HfPd7Ga2 (#139) / DFT (r2SCAN) / resistivity times mean free path along worst axis: 45.5 ×10⁻¹⁶ Ω m²
Zr2Ti3Ir (P63/mmc) / DFT (r2SCAN) / resistivity times mean free path along worst axis: 19.3 ×10⁻¹⁶ Ω m²
SrAg4As2 (#136) / DFT (r2SCAN) / resistivity times mean free path along worst axis: 66.3 ×10⁻¹⁶ Ω m²
Sr2Pd4Ge3As (#115) / DFT (r2SCAN) / resistivity times mean free path along worst axis: 48.6 ×10⁻¹⁶ Ω m²
La2Pt4In5 (#69) / DFT (r2SCAN) / resistivity times mean free path along worst axis: 34.2 ×10⁻¹⁶ Ω m²
Hf3Ru4P4 (Immm) / DFT (r2SCAN) / resistivity times mean free path along worst axis: 37.3 ×10⁻¹⁶ Ω m²
PuCdSb2 (P4/nmm) / r2SCAN+rVV10 / resistivity times mean free path along worst axis: 361 ×10⁻¹⁶ Ω m²
Mg5In4Al (P4/mmm) / DFT (r2SCAN) / resistivity times mean free path along worst axis: 8.88 ×10⁻¹⁶ Ω m²
Ba2MgAu (Amm2) / DFT (r2SCAN) / resistivity times mean free path along worst axis: 39.7 ×10⁻¹⁶ Ω m²
La2Au4ZnAl3 (#115) / DFT (r2SCAN) / resistivity times mean free path along worst axis: 38.0 ×10⁻¹⁶ Ω m²
YAgGa2 (#62) / DFT (r2SCAN) / resistivity times mean free path along worst axis: 200 ×10⁻¹⁶ Ω m²
Cr3FeAl2 (#99) / DFT (r2SCAN) / resistivity times mean free path along worst axis: 41.4 ×10⁻¹⁶ Ω m² / spin polarisation of current: -21 %
Ca2Mg3Ni2 (#12) / DFT (r2SCAN) / resistivity times mean free path along worst axis: 16.9 ×10⁻¹⁶ Ω m²
Zr2RhAu3 (#99) / DFT (r2SCAN) / resistivity times mean free path along worst axis: 37.0 ×10⁻¹⁶ Ω m²
Mg2Pt9In (#123) / DFT (r2SCAN) / resistivity times mean free path along worst axis: 14.0 ×10⁻¹⁶ Ω m²
CaMg14Hf (P-6m2) / DFT (r2SCAN) / resistivity times mean free path along worst axis: 21.3 ×10⁻¹⁶ Ω m²
Hf2Ti4Al3N3 (#15) / DFT (r2SCAN) / resistivity times mean free path along worst axis: 28.9 ×10⁻¹⁶ Ω m²
ScRu2 (#194) / DFT (r2SCAN) / resistivity times mean free path along worst axis: 14.5 ×10⁻¹⁶ Ω m²
Zr2Pd4Pt (C2/m) / DFT (r2SCAN) / resistivity times mean free path along worst axis: 25.1 ×10⁻¹⁶ Ω m²
TlCuMnS3 (#11) / DFT (r2SCAN) / resistivity times mean free path along worst axis: 139 ×10⁻¹⁶ Ω m² / spin polarisation of current: 70 %
BiTiGeO6 (#163) / DFT (r2SCAN) / resistivity times mean free path along worst axis: 39.4 ×10⁻¹⁶ Ω m²
PrPdCd (#189) / DFT (r2SCAN) / resistivity times mean free path along worst axis: 24.5 ×10⁻¹⁶ Ω m²
CsCo2S2 (#139) / DFT (r2SCAN) / resistivity times mean free path along worst axis: 860 ×10⁻¹⁶ Ω m²
Hf2Co3Ir (#166) / DFT (r2SCAN) / resistivity times mean free path along worst axis: 23.0 ×10⁻¹⁶ Ω m² / spin polarisation of current: 30 %
Mg2RhIr5B2 (#127) / DFT (r2SCAN) / resistivity times mean free path along worst axis: 28.0 ×10⁻¹⁶ Ω m²
vanadium arsenide (#63) / DFT (r2SCAN) / resistivity times mean free path along worst axis: 47.9 ×10⁻¹⁶ Ω m²
Ag2Au9Zn (#123) / DFT (r2SCAN) / resistivity times mean free path along worst axis: 10.8 ×10⁻¹⁶ Ω m²
MnRu3 (#194) / DFT (r2SCAN) / resistivity times mean free path along worst axis: 9.30 ×10⁻¹⁶ Ω m² / spin polarisation of current: 22 %
SrRhGa3 (#107) / DFT (r2SCAN) / resistivity times mean free path along worst axis: 16.7 ×10⁻¹⁶ Ω m²
BaSr2Zn4 (#71) / DFT (r2SCAN) / resistivity times mean free path along worst axis: 23.3 ×10⁻¹⁶ Ω m²
La7SiBi2N2 (#139) / r2SCAN+rVV10 / resistivity times mean free path along worst axis: 80.2 ×10⁻¹⁶ Ω m²
Zr10CoSb5 (#97) / DFT (r2SCAN) / resistivity times mean free path along worst axis: 53.5 ×10⁻¹⁶ Ω m² / spin polarisation of current: 18 %